DFT results

r²SCAN gives Al4SiC4 (space group Pnma) a magnetic moment per formula unit of 0.00 μB.
r²SCAN gives Ag2NiF4 (space group P21/c) a total spin moment per formula unit of 0.00 μB.
r²SCAN predicts that EuFCl (space group P4/nmm) has a net moment per formula unit of 7.00 μB.
r2SCAN+rVV10 predicts that Mg10GeTe12 (space group P3) has a total magnetic moment of 0.00 μB per formula unit.
LDA gives Cr5Al (space group P4/mmm) a total magnetic moment of 0.00 μB per formula unit.
r²SCAN predicts that KNaLiAs (space group Pmn21) has a magnetic moment of 0.00 μB per formula unit.
r²SCAN gives Ag3SnP7 (space group P21/m) a magnetic moment per formula unit of 0.00 μB.
r²SCAN gives Cs2CaPd3F12 (space group R-3m) a magnetic moment of 0.00 μB/formula unit.